Simulation summary

compound & functional & remark & separated-electrode WF [eV] & work of separation with slabs frozen at the interface geometry [J/m2] \\
\hline
crystalline Zr3NbN4 on amorphous HfO2 & r2SCAN meta-GGA & a learned potential made the glass & 2.418 & 1.977 \\